{"formula": "NiAs-type BaO", "xc": "HSE06 hybrid DFT", "cell volume (Z = 2) [Å³]": 84.12, "volume per atom [Å³]": 21.03}
{"formula": "BiTi2LaO6", "sg": "#155", "xc": "r2SCAN meta-GGA", "cell volume (hexagonal axes) [Å³]": 366.8, "number of atoms in the cell": 30}
{"formula": "ZnLi3", "sg": "Pm-3m", "xc": "r2SCAN meta-GGA", "cell volume (4 atoms) [Å³]": 66.41}
{"formula": "InClBr2", "sg": "#1", "xc": "HSE06+D3", "cell volume [Å³]": 249.6, "number of formula units Z": 2, "volume per atom [Å³]": 31.21}
{"formula": "Ti5Mn4", "sg": "I4/mmm", "xc": "r2SCAN meta-GGA", "cell volume (Z = 2) [Å³]": 265.3}
{"formula": "Ag2F", "sg": "I4/mmm", "xc": "r2SCAN meta-GGA", "cell volume (Z = 2) [Å³]": 87.24, "volume per atom [Å³]": 14.54}
{"formula": "GaFePdHf", "sg": "#119", "xc": "PET-OMat-S (machine-learned potential)", "cell volume (Z = 2) [Å³]": 121.9}
{"formula": "WLaBaCsO6", "sg": "#146", "xc": "r2SCAN meta-GGA", "cell volume (hexagonal axes) [Å³]": 489.0, "number of formula units Z": 3, "volume per atom [Å³]": 16.30}
{"formula": "NiCo3Ti2Si4", "sg": "#21", "xc": "r2SCAN meta-GGA", "cell volume (Z = 2) [Å³]": 251.7}
{"formula": "PbCs2GeI6", "sg": "#83", "xc": "revPBE+D3(BJ)", "cell volume (10 atoms) [Å³]": 451.5}
{"formula": "Sr3PSb", "sg": "#59", "xc": "GGA-PBEsol", "cell volume (Z = 2) [Å³]": 332.7, "volume per atom [Å³]": 33.27}
{"formula": "PdKCsH2", "sg": "#107", "xc": "r2SCAN meta-GGA", "cell volume [Å³]": 246.2, "number of formula units Z": 2}
{"formula": "ZrCuRbTe3", "sg": "#63", "xc": "r2SCAN meta-GGA", "cell volume [Å³]": 749.5, "number of atoms in the cell": 24, "volume per atom [Å³]": 31.23}
{"formula": "La5As4Bi", "sg": "I4/mmm", "xc": "PET-OMat-S (machine-learned potential)", "cell volume [Å³]": 623.7, "number of formula units Z": 2}
{"formula": "ZrHfSi2O8", "sg": "#38", "xc": "MACE-MPA-0 (machine-learned potential)", "cell volume [Å³]": 284.8, "number of formula units Z": 2, "volume per atom [Å³]": 11.87}
{"formula": "Al", "sg": "Fm-3m", "xc": "vdW-DF", "cell volume (4 atoms) [Å³]": 68.30}
{"formula": "GaAlB10N10As2", "sg": "#1", "xc": "GFN1-xTB (tight binding)", "cell volume [Å³]": 297.6, "number of formula units Z": 1}
{"formula": "ZnRb2GeSe4", "sg": "#121", "xc": "optB86b-vdW", "cell volume [Å³]": 445.5, "number of atoms in the cell": 16}
{"formula": "Ni3Sb", "sg": "#221", "xc": "r2SCAN meta-GGA", "cell volume [Å³]": 50.41, "number of atoms in the cell": 4}
{"formula": "Pt2Si", "sg": "#194", "xc": "SevenNet-0 (machine-learned potential)", "remark": "doubtful: it relaxed to a cell whose proportions differ from the given one's by over 8%", "cell volume (6 atoms) [Å³]": 88.74}
{"formula": "NaNbO3", "sg": "P4mm", "xc": "DFT-LDA", "cell volume (Z = 1) [Å³]": 60.54, "volume per atom [Å³]": 12.11}
{"formula": "Fe6PbBi", "sg": "P-6m2", "xc": "PET-OMat-S (machine-learned potential)", "cell volume (Z = 1) [Å³]": 124.1, "volume per atom [Å³]": 15.51}
{"formula": "Si6C5Sn", "sg": "Pmm2", "xc": "GFN1-xTB (tight binding)", "cell volume (12 atoms) [Å³]": 154.5}
{"formula": "Y5RuIr2", "sg": "Pbam", "xc": "r2SCAN meta-GGA", "cell volume (16 atoms) [Å³]": 379.8, "volume per atom [Å³]": 23.74}
{"formula": "ZrHf4C4N", "sg": "#12", "xc": "r2SCAN meta-GGA", "cell volume [Å³]": 248.8, "number of atoms in the cell": 20, "volume per atom [Å³]": 12.44}
{"formula": "Sb2SnTeSe4", "sg": "#1", "xc": "GGA-PBEsol", "cell volume [Å³]": 261.6, "number of formula units Z": 1}
{"formula": "Cs4TeSeO8", "sg": "#65", "xc": "GGA-PBEsol", "cell volume [Å³]": 491.4, "number of formula units Z": 2, "volume per atom [Å³]": 17.55}
{"formula": "TiZr2HfTe8", "sg": "#10", "xc": "rVV10", "cell volume (12 atoms) [Å³]": 365.8, "volume per atom [Å³]": 30.48}
{"formula": "CaRbCs2Cl5", "sg": "#140", "xc": "r2SCAN+rVV10", "cell volume [Å³]": 1250, "number of formula units Z": 4, "volume per atom [Å³]": 34.73}
{"formula": "BSe", "sg": "#160", "xc": "rVV10", "cell volume (hexagonal axes) [Å³]": 200.0, "number of atoms in the cell": 12, "volume per atom [Å³]": 16.67}
{"formula": "Pb3Cd5Te8", "sg": "#8", "xc": "PET-MAD-S 1.6 (machine-learned potential)", "cell volume [Å³]": 1151, "number of atoms in the cell": 32, "volume per atom [Å³]": 35.98}
{"formula": "SnZnSm", "sg": "#194", "xc": "r2SCAN meta-GGA", "cell volume [Å³]": 287.9, "number of atoms in the cell": 12}